First-principles data

Li2MgBr4 in Cmmm
functional: DFT (r2SCAN)
energy separation ΔE to the next valence band: 0.00 eV

LiYAuAl in F-43m
functional: DFT (r2SCAN)
energy separation ΔE to the next valence band: 0.65 eV

6H-CdI2 in P3m1
functional: r2SCAN+rVV10
energy separation ΔE to the next valence band: 0.00 eV

Sr2SnO2Se2 in C2/m
functional: DFT (r2SCAN)
energy separation ΔE to the next valence band: 0.47 eV

BiIn2Te4 in P4/nnc
functional: r2SCAN+rVV10
energy separation ΔE to the next valence band: 0.00 eV

Sr4SnS5 in I4
functional: r2SCAN+rVV10
energy separation ΔE to the next valence band: 1.40 eV

dilithium carbonate (Li2CO3) in P63/mcm
functional: DFT (r2SCAN)
energy separation ΔE to the next valence band: 0.27 eV

ferroelectric caesium dihydrogen phosphate
functional: DFT (r2SCAN)
energy separation ΔE to the next valence band: 0.05 eV

Cs2PbCdO4 in I-4
functional: DFT (r2SCAN)
energy separation ΔE to the next valence band: 0.26 eV

NaBaPdH3 in P63/mmc
functional: DFT (r2SCAN)
energy separation ΔE to the next valence band: 0.50 eV

Sc2BrCl2 in C2/m
functional: r2SCAN+rVV10
energy separation ΔE to the next valence band: 0.20 eV

ordered SrTe0.5Se0.5 in R3m
functional: r2SCAN+rVV10
energy separation ΔE to the next valence band: 0.00 eV

RbTlGa2I4 in P2/m
functional: r2SCAN+rVV10
energy separation ΔE to the next valence band: 0.65 eV

Pa3UN7 in Cmcm
functional: DFT (r2SCAN)
energy separation ΔE to the next valence band: 0.25 eV

Bi(SO4)F in Pnma
functional: DFT (r2SCAN)
energy separation ΔE to the next valence band: 0.00 eV

P4O9 in R-3c
functional: r2SCAN+rVV10
energy separation ΔE to the next valence band: 0.11 eV